Calculated properties

Mg2In2Te5 (P-3m1) by r²SCAN+rVV10 → E_vac − E_CBM (monolayer) 3.80 eV, layer height h from lowest to highest nucleus 14.40 Å, single-layer strain on separation from the parent crystal 0.0 %, bulk interlayer spacing 17.79 Å, shortest interatomic distance between layers 4.21 Å
GaTe (R-3m) by r²SCAN+rVV10 → E_vac − E_CBM (monolayer) 3.71 eV, layer height h from lowest to highest nucleus 4.91 Å, single-layer strain on separation from the parent crystal 0.0 %, bulk interlayer spacing 8.42 Å, shortest interatomic distance between layers 4.23 Å
CuC3NH4I (P-1) by r²SCAN+rVV10 → E_vac − E_CBM (monolayer) 3.51 eV, layer height h from lowest to highest nucleus 5.29 Å, bulk interlayer spacing 6.64 Å, shortest interatomic distance between layers 2.41 Å
HfSnS4 (C2/m) by r²SCAN+rVV10 → E_vac − E_CBM (monolayer) 6.23 eV, layer height h from lowest to highest nucleus 2.91 Å, single-layer strain on separation from the parent crystal 0.0 %, bulk interlayer spacing 5.94 Å, shortest interatomic distance between layers 3.67 Å
NaPuBr4 (C2/m) by r²SCAN+rVV10 → E_vac − E_CBM (monolayer) 5.05 eV, layer height h from lowest to highest nucleus 3.22 Å, bulk interlayer spacing 6.19 Å, shortest interatomic distance between layers 3.87 Å